Calculated properties

Crystal  Symmetry  Functional  Remark  Result
ReNBr3  P-1, triclinic  r2SCAN+rVV10  -  magnetic moment 0.00 μB/formula unit
KCaBr3  Cmcm, orthorhombic  DFT (PBE)  -  total magnetic moment 0.00 μB per formula unit
Ca5V3O13  P63/m, hexagonal  r2SCAN+U  -  net magnetic moment 0.00 μB/formula unit
trirutile LiV2F6  -  r2SCAN+U  -  magnetic moment 5.00 μB per formula unit
Sc2MnOs2Sn  P-3m1, trigonal  r2SCAN meta-GGA  another spin order may be lower  total magnetic moment 3.07 μB per formula unit
La2FeGaO6  P21/c  HSE06 hybrid DFT  -  net moment per formula unit 0.00 μB
Cs3NbSn3Sb2  Cmcm, orthorhombic  r2SCAN meta-GGA  -  net magnetic moment 0.00 μB per formula unit
Ca2CoMnO6  P21/c, monoclinic  r2SCAN+U  -  total spin moment 4.0 μB/formula unit
L12-ordered Cu3Ag  -  r2SCAN meta-GGA  -  net magnetic moment 0.00 μB/formula unit
Y(OH)Se·H2O  Pmm2  r2SCAN+rVV10  -  magnetic moment 0.00 μB/formula unit
Ba2PtSe  P63/mmc, hexagonal  r2SCAN+rVV10  -  total spin moment 0.00 μB per formula unit
Rh6SnSb  Fm-3m, cubic  r2SCAN meta-GGA  -  net moment 0.00 μB/formula unit